DFT results

SevenNet-0 (machine-learned potential) predicts that ordered In0.25Ga0.25Al0.5P (R3m, #160) has a volume of 22.1 Å³/atom. r2SCAN predicts that SrCo2Al9 (P6/mmm, #191) has a volume of 17.3 Å³/atom. optB88-vdW gives D022 niobium trialuminide (I4/mmm, #139) a volume of 16.0 Å³/atom. r2SCAN+rVV10 gives HfNiGe (F-43m, #216) a volume of 16.2 Å³/atom. r2SCAN predicts that MoBe2C2 (P63/mmc) has a volume of 8.1 Å³/atom. r2SCAN predicts that La2(CN2)3 (R-3c, #167) has a volume of 19.4 Å³/atom. r2SCAN predicts that InAm2SbO7 (Imma, #74) has a volume of 13.5 Å³/atom. r2SCAN+rVV10 predicts that In5Se8 (F-43m, #216) has a volume of 26.7 Å³/atom.